DFT results

r2SCAN+D3(BJ) predicts that monoclinic benzene (C<sub>6</sub>H<sub>6</sub>) (space group P2<sub>1</sub>/c, monoclinic) has a unit-cell volume (Z = 2) of 219.7 Å³.

r²SCAN gives GeN<sub>2</sub>OSi (space group Cm, monoclinic) a unit cell volume of 128.2 Å³ and a number of formula units Z of 2.

r2SCAN+D3 gives zincblende CuI a volume of the conventional unit cell of 213.8 Å³, a number of formula units Z of 4 and a volume per atom of 26.73 Å³.

HSE06 predicts that Br<sub>3</sub>Cr (space group R-3, rhombohedral) has a unit cell volume (hexagonal axes) of 749.8 Å³ and a number of atoms in the cell of 24.

MACE-MPA-0 (machine-learned potential) predicts that Li<sub>2</sub>O<sub>3</sub>SeTa<sub>2</sub> (space group P3m1, trigonal) has a volume of the unit cell of 94.08 Å³ and a number of atoms in the cell of 8.

r2SCAN+D3(BJ)-ATM gives BrINbS<sub>2</sub> (space group P-1, triclinic) a volume of the conventional unit cell of 269.2 Å³ and a number of formula units Z of 2.

PBEsol predicts that B<sub>2</sub>PSb (space group R3m, rhombohedral) has a unit cell volume (hexagonal axes, Z = 6) of 350.9 Å³.

r2SCAN-L predicts that B2 AlPd has a cell volume V of 28.70 Å³, a number of formula units Z of 1 and a volume per atom of 14.35 Å³.